Simulation summary

HISS predicts that the (101) surface of Na2PdH4 (I4/mmm) (12.3 Å film) has a surface electron affinity of 2.06 eV.